Simulation summary

Calculations on Ba3SrPb2O6 (P-3m1) with r²SCAN+rVV10 yield a unit cell volume of 242.4 Å³ and a number of formula units Z of 1.

With DFT (r2SCAN), we obtain for Cd<sub>2</sub>SeTe (Pmn2<sub>1</sub>, No. 31) a unit cell volume of 255.5 Å³ and a number of formula units Z of 2.

With r²SCAN+rVV10, we obtain for barium digermanate (Cmce, No. 64) a unit cell volume (Z = 8) of 775.0 Å³.

With PBE+D3, we obtain for fluorite calcium fluoride a unit cell volume (12 atoms) of 167.1 Å³ and a volume per atom of 13.93 Å³.

With hybrid DFT (HSE06), we obtain for Ir<sub>3</sub>Pt (P4/mmm, No. 123) a unit cell volume of 57.07 Å³, a number of formula units Z of 1 and a volume per atom of 14.27 Å³.

Calculations on SnGeSe2 (Cm) with DFT (PBEsol) yield a unit cell volume of 191.2 Å³ and a number of formula units Z of 2.

With HSEsol, we obtain for Ca<sub>4</sub>Zn<sub>4</sub>SiGe<sub>3</sub> (Imm2, No. 44) a unit cell volume of 506.8 Å³, a number of formula units Z of 2 and a volume per atom of 21.11 Å³.

With DFT-LDA, we obtain for NbPBr (P-6m2, No. 187) a unit cell volume of 114.3 Å³ and a number of atoms in the cell of 6.

With r²SCAN+rVV10, we obtain for NaIn<sub>5</sub>Se<sub>8</sub> (F-43m, No. 216) a unit cell volume (56 atoms) of 1499 Å³.

With vdW-DF-C09, we obtain for Cs<sub>2</sub>PbSb<sub>2</sub> (Ibam, No. 72) a unit cell volume of 933.6 Å³ and a number of formula units Z of 4.

Calculations on cubic cesium tin chloride with DFT-LDA yield a unit cell volume (5 atoms) of 161.7 Å³.

Calculations on Sr<sub>3</sub>Nb<sub>2</sub>CS<sub>4</sub> (P2<sub>1</sub>/c, No. 14) with DFT (r2SCAN) yield a unit cell volume of 1825 Å³ and a number of formula units Z of 8.

With r²SCAN+rVV10, we obtain for MgGe<sub>2</sub>Bi<sub>2</sub> (P1, No. 1) a unit cell volume (Z = 16) of 2231 Å³ and a volume per atom of 27.89 Å³.

With DFT (r2SCAN), we obtain for CaV<sub>4</sub>O<sub>9</sub> (P4/n, No. 85) a unit cell volume of 345.0 Å³ and a number of formula units Z of 2.

Calculations on NaBeAs (P4/nmm) with MACE-MPA-0 (machine-learned potential) yield a unit cell volume (Z = 2) of 105.0 Å³.

With DFT (r2SCAN), we obtain for Y<sub>3</sub>SiS<sub>2</sub> (Immm, No. 71) a unit cell volume of 271.3 Å³, a number of formula units Z of 2 and a volume per atom of 22.61 Å³.